At the revTPSS level, SbInS3 [R3c] shows a unit-cell volume (hexagonal axes) of 756.3 Å³, a number of atoms in the cell of 30 and a volume per atom of 25.21 Å³.
According to r²SCAN, CsLiWO4 [P21/c] has a unit-cell volume (28 atoms) of 535.4 Å³.